Computed values

With DFT (r2SCAN), we obtain for RhPt4Cu7 (P-3m1, trigonal) a bandwidth of the spin-wave dispersion of 260 meV.